Crystal, Symmetry, Functional, Result
monoclinic Hf2ZrNi2Pt2As4, Pm, r2SCAN meta-GGA, orbital-resolved DOS at EF for Hf 5d (eV⁻¹ per Hf atom) 0.27; orbital-resolved DOS at EF for Zr 4d (eV⁻¹ per Zr atom) 0.36; orbital-resolved DOS at EF for Ni 3d (eV⁻¹ per Ni atom) 0.33; orbital-resolved DOS at EF for Pt 5d (eV⁻¹ per Pt atom) 0.12; orbital-resolved DOS at EF for As 4s (eV⁻¹ per As atom) 0.010; orbital-resolved DOS at EF for As 4p (eV⁻¹ per As atom) 0.10
Hf2Nb2Au, I4/mmm, r2SCAN meta-GGA, orbital-resolved DOS at EF for Hf 5d (eV⁻¹ per Hf atom) 0.69; orbital-resolved DOS at EF for Nb 4d (eV⁻¹ per Nb atom) 0.80; orbital-resolved DOS at EF for Au 5d (eV⁻¹ per Au atom) 0.10
hexagonal Y2PdSb2, P63mc, r²SCAN+rVV10, orbital-resolved DOS at EF for Y 4d (eV⁻¹ per Y atom) 0.13; orbital-resolved DOS at EF for Pd 4d (eV⁻¹ per Pd atom) 0.056; orbital-resolved DOS at EF for Sb 5s (eV⁻¹ per Sb atom) 0.001; orbital-resolved DOS at EF for Sb 5p (eV⁻¹ per Sb atom) 0.035
tetragonal ordered Ba0.2Ca0.8Mg, P4/mmm, r2SCAN meta-GGA, orbital-resolved DOS at EF for Ba 5d (eV⁻¹ per Ba atom) 1.16; orbital-resolved DOS at EF for Ca 3d (eV⁻¹ per Ca atom) 0.81
orthorhombic Y2PtAu, Pmc21, r2SCAN meta-GGA, orbital-resolved DOS at EF for Y 4d (eV⁻¹ per Y atom) 0.74; orbital-resolved DOS at EF for Pt 5d (eV⁻¹ per Pt atom) 0.10; orbital-resolved DOS at EF for Au 5d (eV⁻¹ per Au atom) 0.045
cubic Sc6Mg2O, Fm-3m, r2SCAN meta-GGA, orbital-resolved DOS at EF for Sc 3d (eV⁻¹ per Sc atom) 1.09; orbital-resolved DOS at EF for O 2p (eV⁻¹ per O atom) 0.053
hexagonal PdIn2Ga3, P63/mmc, r2SCAN meta-GGA, orbital-resolved DOS at EF for Pd 4d (eV⁻¹ per Pd atom) 0.19; orbital-resolved DOS at EF for In 5s (eV⁻¹ per In atom) 0.16; orbital-resolved DOS at EF for In 5p (eV⁻¹ per In atom) 0.18; orbital-resolved DOS at EF for Ga 4s (eV⁻¹ per Ga atom) 0.10; orbital-resolved DOS at EF for Ga 4p (eV⁻¹ per Ga atom) 0.23
Y3Cu4Sn2Si2, Immm, r2SCAN meta-GGA, orbital-resolved DOS at EF for Y 4d (eV⁻¹ per Y atom) 0.38; orbital-resolved DOS at EF for Cu 3d (eV⁻¹ per Cu atom) 0.068; orbital-resolved DOS at EF for Sn 5s (eV⁻¹ per Sn atom) 0.015; orbital-resolved DOS at EF for Sn 5p (eV⁻¹ per Sn atom) 0.24; orbital-resolved DOS at EF for Si 3p (eV⁻¹ per Si atom) 0.10
La5ZnPb3, P63/mcm, r2SCAN meta-GGA, orbital-resolved DOS at EF for La 5d (eV⁻¹ per La atom) 1.03; orbital-resolved DOS at EF for La 4f (eV⁻¹ per La atom) 0.096; orbital-resolved DOS at EF for Zn 3d (eV⁻¹ per Zn atom) 0.005; orbital-resolved DOS at EF for Pb 6s (eV⁻¹ per Pb atom) 0.012; orbital-resolved DOS at EF for Pb 6p (eV⁻¹ per Pb atom) 0.19
rhombohedral La4AgGa2, R-3m, r2SCAN meta-GGA, orbital-resolved DOS at EF for La 5d (eV⁻¹ per La atom) 1.15; orbital-resolved DOS at EF for La 4f (eV⁻¹ per La atom) 0.097; orbital-resolved DOS at EF for Ag 4d (eV⁻¹ per Ag atom) 0.10; orbital-resolved DOS at EF for Ga 4s (eV⁻¹ per Ga atom) 0.032; orbital-resolved DOS at EF for Ga 4p (eV⁻¹ per Ga atom) 0.72
monoclinic NiIr5Ga6, P2/m, r2SCAN meta-GGA, orbital-resolved DOS at EF for Ni 3d (eV⁻¹ per Ni atom) 0.47; orbital-resolved DOS at EF for Ir 5d (eV⁻¹ per Ir atom) 0.36; orbital-resolved DOS at EF for Ga 4s (eV⁻¹ per Ga atom) 0.044; orbital-resolved DOS at EF for Ga 4p (eV⁻¹ per Ga atom) 0.11
triclinic MgIn4Bi3, P-1, r²SCAN+rVV10, orbital-resolved DOS at EF for In 5s (eV⁻¹ per In atom) 0.13; orbital-resolved DOS at EF for In 5p (eV⁻¹ per In atom) 0.21; orbital-resolved DOS at EF for Bi 6s (eV⁻¹ per Bi atom) 0.034; orbital-resolved DOS at EF for Bi 6p (eV⁻¹ per Bi atom) 0.42
monoclinic ScGeTe3, P21/m, r²SCAN+rVV10, orbital-resolved DOS at EF for Sc 3d (eV⁻¹ per Sc atom) 0.25; orbital-resolved DOS at EF for Ge 4s (eV⁻¹ per Ge atom) 0.21; orbital-resolved DOS at EF for Ge 4p (eV⁻¹ per Ge atom) 0.19; orbital-resolved DOS at EF for Te 5s (eV⁻¹ per Te atom) 0.009; orbital-resolved DOS at EF for Te 5p (eV⁻¹ per Te atom) 0.37
tetragonal MgPd6Sn, P4/mmm, r2SCAN meta-GGA, orbital-resolved DOS at EF for Pd 4d (eV⁻¹ per Pd atom) 0.73; orbital-resolved DOS at EF for Sn 5s (eV⁻¹ per Sn atom) 0.20; orbital-resolved DOS at EF for Sn 5p (eV⁻¹ per Sn atom) 0.16
FePt6In, P4/mmm, r2SCAN meta-GGA, orbital-resolved DOS at EF for Fe 3d (eV⁻¹ per Fe atom) 0.22; orbital-resolved DOS at EF for Pt 5d (eV⁻¹ per Pt atom) 0.82; orbital-resolved DOS at EF for In 5s (eV⁻¹ per In atom) 0.049; orbital-resolved DOS at EF for In 5p (eV⁻¹ per In atom) 0.090
rhombohedral Sc4Cu2AuAl, R-3m, r2SCAN meta-GGA, orbital-resolved DOS at EF for Sc 3d (eV⁻¹ per Sc atom) 0.80; orbital-resolved DOS at EF for Cu 3d (eV⁻¹ per Cu atom) 0.13; orbital-resolved DOS at EF for Au 5d (eV⁻¹ per Au atom) 0.055; orbital-resolved DOS at EF for Al 3p (eV⁻¹ per Al atom) 0.34
orthorhombic Ca3Pd5In6, Pmmn, r2SCAN meta-GGA, orbital-resolved DOS at EF for Ca 3d (eV⁻¹ per Ca atom) 0.40; orbital-resolved DOS at EF for Pd 4d (eV⁻¹ per Pd atom) 0.23; orbital-resolved DOS at EF for In 5s (eV⁻¹ per In atom) 0.064; orbital-resolved DOS at EF for In 5p (eV⁻¹ per In atom) 0.59
NiRh6Pt, P4/mmm, r2SCAN meta-GGA, orbital-resolved DOS at EF for Ni 3d (eV⁻¹ per Ni atom) 0.88; orbital-resolved DOS at EF for Rh 4d (eV⁻¹ per Rh atom) 1.19; orbital-resolved DOS at EF for Pt 5d (eV⁻¹ per Pt atom) 0.95
Rh2InAl, P4/mmm, r2SCAN meta-GGA, orbital-resolved DOS at EF for Rh 4d (eV⁻¹ per Rh atom) 0.39; orbital-resolved DOS at EF for In 5s (eV⁻¹ per In atom) 0.016; orbital-resolved DOS at EF for In 5p (eV⁻¹ per In atom) 0.18; orbital-resolved DOS at EF for Al 3p (eV⁻¹ per Al atom) 0.12
tetragonal Ba2La4Bi3N2, I4/mmm, r²SCAN+rVV10, orbital-resolved DOS at EF for Ba 5d (eV⁻¹ per Ba atom) 0.093; orbital-resolved DOS at EF for La 5d (eV⁻¹ per La atom) 0.60; orbital-resolved DOS at EF for La 4f (eV⁻¹ per La atom) 0.047; orbital-resolved DOS at EF for Bi 6s (eV⁻¹ per Bi atom) 0.002; orbital-resolved DOS at EF for Bi 6p (eV⁻¹ per Bi atom) 0.084; orbital-resolved DOS at EF for N 2p (eV⁻¹ per N atom) 0.033
CaPdAs, P63/mmc, r2SCAN meta-GGA, orbital-resolved DOS at EF for Ca 3d (eV⁻¹ per Ca atom) 0.36; orbital-resolved DOS at EF for Pd 4d (eV⁻¹ per Pd atom) 0.72; orbital-resolved DOS at EF for As 4s (eV⁻¹ per As atom) 0.018; orbital-resolved DOS at EF for As 4p (eV⁻¹ per As atom) 1.12
orthorhombic La3Pd2Si3, Cmcm, r2SCAN meta-GGA, orbital-resolved DOS at EF for La 5d (eV⁻¹ per La atom) 0.44; orbital-resolved DOS at EF for La 4f (eV⁻¹ per La atom) 0.071; orbital-resolved DOS at EF for Pd 4d (eV⁻¹ per Pd atom) 0.23; orbital-resolved DOS at EF for Si 3p (eV⁻¹ per Si atom) 0.53
cubic Sc3MgN, Pm-3m, r2SCAN meta-GGA, orbital-resolved DOS at EF for Sc 3d (eV⁻¹ per Sc atom) 1.13; orbital-resolved DOS at EF for N 2p (eV⁻¹ per N atom) 0.017
Y2Ru2In3, C2/m, r2SCAN meta-GGA, orbital-resolved DOS at EF for Y 4d (eV⁻¹ per Y atom) 0.46; orbital-resolved DOS at EF for Ru 4d (eV⁻¹ per Ru atom) 0.69; orbital-resolved DOS at EF for In 5s (eV⁻¹ per In atom) 0.061; orbital-resolved DOS at EF for In 5p (eV⁻¹ per In atom) 0.35
orthorhombic SrYRh2In4, Amm2, r2SCAN meta-GGA, orbital-resolved DOS at EF for Sr 4d (eV⁻¹ per Sr atom) 0.31; orbital-resolved DOS at EF for Y 4d (eV⁻¹ per Y atom) 0.67; orbital-resolved DOS at EF for Rh 4d (eV⁻¹ per Rh atom) 0.44; orbital-resolved DOS at EF for In 5s (eV⁻¹ per In atom) 0.052; orbital-resolved DOS at EF for In 5p (eV⁻¹ per In atom) 0.40
orthorhombic MnNi4Pt, Cmmm, r2SCAN meta-GGA, orbital-resolved DOS at EF for Mn 3d (eV⁻¹ per Mn atom) 0.23; orbital-resolved DOS at EF for Ni 3d (eV⁻¹ per Ni atom) 0.76; orbital-resolved DOS at EF for Pt 5d (eV⁻¹ per Pt atom) 0.30
hexagonal Mn3SbO8, P63mc, r²SCAN+U, orbital-resolved DOS at EF for Mn 3d (eV⁻¹ per Mn atom) 0.42; orbital-resolved DOS at EF for Sb 5s (eV⁻¹ per Sb atom) 0.016; orbital-resolved DOS at EF for Sb 5p (eV⁻¹ per Sb atom) 0.071; orbital-resolved DOS at EF for O 2p (eV⁻¹ per O atom) 0.15
tetragonal Sc10C3Bi4, I4/mmm, r2SCAN meta-GGA, orbital-resolved DOS at EF for Sc 3d (eV⁻¹ per Sc atom) 1.03; orbital-resolved DOS at EF for C 2p (eV⁻¹ per C atom) 0.077; orbital-resolved DOS at EF for Bi 6s (eV⁻¹ per Bi atom) 0.016; orbital-resolved DOS at EF for Bi 6p (eV⁻¹ per Bi atom) 0.084
Mg6In5Bi, Cmmm, r2SCAN meta-GGA, orbital-resolved DOS at EF for In 5s (eV⁻¹ per In atom) 0.10; orbital-resolved DOS at EF for In 5p (eV⁻¹ per In atom) 0.47; orbital-resolved DOS at EF for Bi 6s (eV⁻¹ per Bi atom) 0.045; orbital-resolved DOS at EF for Bi 6p (eV⁻¹ per Bi atom) 0.38
ZnAlSn, P4/nmm, r2SCAN meta-GGA, orbital-resolved DOS at EF for Zn 3d (eV⁻¹ per Zn atom) 0.015; orbital-resolved DOS at EF for Al 3p (eV⁻¹ per Al atom) 0.25; orbital-resolved DOS at EF for Sn 5s (eV⁻¹ per Sn atom) 0.10; orbital-resolved DOS at EF for Sn 5p (eV⁻¹ per Sn atom) 0.45
orthorhombic WMoB, Fmmm, r2SCAN meta-GGA, orbital-resolved DOS at EF for W 5d (eV⁻¹ per W atom) 0.75; orbital-resolved DOS at EF for Mo 4d (eV⁻¹ per Mo atom) 0.88; orbital-resolved DOS at EF for B 2p (eV⁻¹ per B atom) 0.099
hexagonal Ta2ZnC, P63/mmc, r2SCAN meta-GGA, orbital-resolved DOS at EF for Ta 5d (eV⁻¹ per Ta atom) 0.39; orbital-resolved DOS at EF for Zn 3d (eV⁻¹ per Zn atom) 0.010; orbital-resolved DOS at EF for C 2p (eV⁻¹ per C atom) 0.027